half-Heusler BiCoHf [F-43m, No. 216] by r2SCAN meta-GGA (remark: signs depend on the cell's orientation) => piezoelectric strain tensor component d14 -10.7 pC/N
Co3In/Al2O3 by r2SCAN with HSE06 band edges (remark: a learned potential made the glass; doubtful) => Schottky barrier height for holes 4.218 eV